First-principles data

Calculations on trigonal Y2ScPd3 in P-3m1 with DFT (r2SCAN) yield a L* of 75, a CIE 1976 a* coordinate of 6, a colour coordinate b* of 18 and a chroma (C*ab) of 19.

Calculations on Zr9Mo4Co in P63/mmc with DFT (r2SCAN) yield a L* of 82, a CIE 1976 a* coordinate of 0.00, a colour coordinate b* of 2 and a chroma (C*ab) of 2.

With DFT (r2SCAN), we obtain for orthorhombic Sc2Au in Pnma a L* of 73, a CIE 1976 a* coordinate of 5, a colour coordinate b* of 2 and a chroma (C*ab) of 5.

Calculations on monoclinic Ba3Mg2Bi2Sb2 in C2/m with r2SCAN+rVV10 yield a L* of 69, a CIE 1976 a* coordinate of 0.00, a colour coordinate b* of -4 and a chroma (C*ab) of 4.

With DFT (r2SCAN), we obtain for tetragonal Ta3W2Ir in P4/mmm a L* of 82, a CIE 1976 a* coordinate of -2, a colour coordinate b* of 6 and a chroma (C*ab) of 6.

Calculations on rhombohedral ruthenium in R-3m with DFT (r2SCAN) yield a L* of 89, a CIE 1976 a* coordinate of -1, a colour coordinate b* of -1 and a chroma (C*ab) of 1.

Calculations on tetragonal ZnGa in P4/mmm with DFT (r2SCAN) yield a L* of 95, a CIE 1976 a* coordinate of 0.00, a colour coordinate b* of -1 and a chroma (C*ab) of 1.

Calculations on CuAlOSe in P4/nmm with DFT (r2SCAN) yield a L* of 68, a CIE 1976 a* coordinate of 1, a colour coordinate b* of -4 and a chroma (C*ab) of 4.

Calculations on monoclinic Ca4Au5Ge2 in P2/m with DFT (r2SCAN) yield a L* of 77, a CIE 1976 a* coordinate of 0.00, a colour coordinate b* of 5 and a chroma (C*ab) of 5.

With DFT (r2SCAN), we obtain for trigonal ThScZn2Ga2 in P-3m1 a L* of 79, a CIE 1976 a* coordinate of 1, a colour coordinate b* of 5 and a chroma (C*ab) of 5.

Calculations on tetragonal NdMn2Si2 in I4/mmm with DFT (r2SCAN) yield a L* of 76, a CIE 1976 a* coordinate of -5, a colour coordinate b* of 3 and a chroma (C*ab) of 6.

With DFT (r2SCAN), we obtain for tetragonal NdCoGe3 in I4mm a L* of 81, a CIE 1976 a* coordinate of -2, a colour coordinate b* of 5 and a chroma (C*ab) of 5.

With DFT (r2SCAN), we obtain for monoclinic Nb7Ga3 in C2/m a L* of 81, a CIE 1976 a* coordinate of 0.00, a colour coordinate b* of 2 and a chroma (C*ab) of 2.

Calculations on hexagonal SrZn5 in P6/mmm with DFT (r2SCAN) yield a L* of 84, a CIE 1976 a* coordinate of -3, a colour coordinate b* of -3 and a chroma (C*ab) of 4.

With DFT (r2SCAN), we obtain for La3Ir2Pd2Sn4 in Immm a L* of 72, a CIE 1976 a* coordinate of 2, a colour coordinate b* of 2 and a chroma (C*ab) of 3.

With DFT (r2SCAN), we obtain for TiNiRhAu in Pmmm a L* of 85, a CIE 1976 a* coordinate of -2, a colour coordinate b* of 0.00 and a chroma (C*ab) of 2.